cubic AlNPr₃ [Pm3̄m]
functional: r²SCAN+rVV10
remark: 4f levels left out
computed band gap: 0.00 eV